Computed values

orthorhombic RuSi2 (ruthenium silicide) (#64) | r²SCAN | cell volume (48 atoms): 668.6 Å³
orthorhombic MoVC (molybdenum vanadium carbide) (#65) | r²SCAN | cell volume (Z = 4): 142.0 Å³
cubic Sr2ZrRuO6 (strontium zirconium ruthenium oxide) (#225) | GGA-PBEsol | cell volume: 515.8 Å³ | number of formula units Z: 4
rock-salt ScN (Fm-3m) | SevenNet-0 (machine-learned potential) | cell volume (8 atoms): 91.88 Å³
tetragonal Cs6K2O (cesium potassium oxide) (#139) | r2SCAN+rVV10 | cell volume: 1487 Å³ | number of formula units Z: 2 | volume per atom: 82.61 Å³
rhombohedral Ir-Cu compound IrCu5 (#166) | MACE-MPA-0 (machine-learned potential) | cell volume (hexagonal axes, 18 atoms): 244.4 Å³ | volume per atom: 13.58 Å³
orthorhombic W-Ni compound WNi2 (#71) | HISS | cell volume: 71.12 Å³ | number of formula units Z: 2
Sc6AsPS4 (C2/m) | SOGGA11 | cell volume: 445.7 Å³ | number of formula units Z: 2
rhombohedral Mg2GeSiO6 (#146) | r²SCAN | cell volume (hexagonal axes): 276.7 Å³ | number of formula units Z: 3 | volume per atom: 9.222 Å³
orthorhombic Mg2SrSi2O7 (#63) | r²SCAN | cell volume (48 atoms): 643.7 Å³
hexagonal Ba-Ni-In compound BaNiIn (#187) | GGA-PBEsol | cell volume: 82.00 Å³ | number of formula units Z: 1
rhombohedral MnCdSeTe (#166) | PET-OMat-S (machine-learned potential) (remark: doubtful: it relaxed to a cell whose proportions differ from the given one's by over 8%) | cell volume (hexagonal axes): 579.0 Å³ | number of atoms in the cell: 24
hexagonal Ta-Fe-Ga compound Ta2Fe3Ga (#194) | r²SCAN | cell volume (Z = 2): 163.6 Å³ | volume per atom: 13.63 Å³
BaO2 (Pnma) | AM05 | cell volume (12 atoms): 196.7 Å³
orthorhombic CaSnS2 (calcium tin sulfide) (#65) | GGA-PBEsol | cell volume (8 atoms): 185.0 Å³
RbMgMnCl6 (C2) | SevenNet-0 (machine-learned potential) (remark: doubtful) | cell volume (18 atoms): 523.6 Å³ | volume per atom: 29.09 Å³
hexagonal Gd-Cu-Bi compound Gd5CuBi3 (#189) | PBE+U | cell volume: 506.7 Å³ | number of formula units Z: 2
monoclinic SnGeTe2 (#8) | PET-MAD-S 1.6 (machine-learned potential) | cell volume (24 atoms): 733.1 Å³ | volume per atom: 30.54 Å³
orthorhombic MoWCSi (#25) | PET-MAD-S 1.6 (machine-learned potential) | cell volume: 51.68 Å³ | number of formula units Z: 1
TiTe (Fm-3m) | SevenNet-0 (machine-learned potential) (remark: not the ground state) | cell volume: 174.8 Å³ | number of formula units Z: 4
monoclinic Ge3Sn3Si2 (#8) | GFN1-xTB (tight binding) | cell volume (16 atoms): 445.2 Å³ | volume per atom: 27.82 Å³
monoclinic Ga2LuScO6 (gallium lutetium scandium oxide) (#8) | GGA-PBEsol | cell volume: 234.7 Å³ | number of formula units Z: 2
cubic CsCdH3 (cesium cadmium hydride) (#221) | SevenNet-l3i5 (machine-learned potential) | cell volume: 81.45 Å³ | number of atoms in the cell: 5
half-Heusler AgMgSb | r²SCAN | cell volume (12 atoms): 276.1 Å³